DFT results

crystal	space group	theory	remark	magnetic moment [μB/formula unit]
VRe3	No. 223	r²SCAN	-	0.00
Si2Te3	P63/mmc	vdW-DF-cx	-	0.00
InTe2	No. 1	r²SCAN+rVV10	-	0.00
Cu4ZnAl	Amm2	r²SCAN	-	0.00
Y3CNF2	P21/m	r²SCAN	-	0.00
AlZr3N5	Cmcm	r²SCAN	-	0.00
Tl2CdTe2	No. 72	r²SCAN+rVV10	-	0.00
Mg15MnS16	No. 229	r²SCANh	the magnetic order is undecided	5.00